First-principles data

r²SCAN+rVV10 and r²SCAN gives In2BiTe4 (P4/nnc) an electron Frohlich coupling of 0.745, an electron polaron binding of 11 meV, an electron polaron mass of 0.36 m_e, a hole Frohlich coupling of 0.955, a hole polaron binding of 15 meV and a hole polaron mass of 0.59 m_e.
r²SCAN predicts that RuNb5Ti2 (Pbam) has a volume of 17 Å³/atom.
r²SCAN+rVV10 gives a-Si–Y–O–N (25.8 at.% Si, 11.6 at.% Y, 50.1 at.% O and 12.5 at.% N) (remark: a learned potential made the glass; this method failed its lab check; its conductivities tend to be low) a Allen-Feldman thermal conductivity at 300 K of 0.812 W/(m K) and a thermal diffusivity at 300 K of 0.399 mm²/s.
r²SCAN gives the 237Np Mössbauer spectrum of Rb2PbNpBr8 (P2/m) an isomer shift against NpAl2 (Np) of -1 mm/s.
PBEsol+DMFT predicts that NiGeN2 (P63/mmc) has a calculated band gap of 0.0 eV.
r²SCAN predicts that Ga4PdCa (Cmcm) has a permittivity at 633 nm (ε1) of -12 and a permittivity at 633 nm (ε2) of 25.
r²SCAN+rVV10 gives C2H7CeO8S (P-1) a bulk modulus of 47 GPa.
r²SCAN predicts that Zn2Ni2Ge (P-3m1) has a lattice constant a of 3.946 Å, a lattice constant c of 4.984 Å, a density of 7.927 g/cm³ and a mean distance to the nearest neighbour of 2.411 Å.